According to OFR2, Pt4AgPdSi2 [Cm] (remark: doubtful: it includes the strain energy of another functional's geometry) has an energy of formation of -0.40 eV per atom.